DFT results

Q: What does derived from diffusion Monte Carlo on cohesion (with LDA's fixed nodes) and from the RPA on formation and cohesion (on r2SCAN's orbitals) give for Mg₇SiN₆ (Ibam)?
A: The RPA underestimation of the cohesive energy is 0.16 eV atom⁻¹.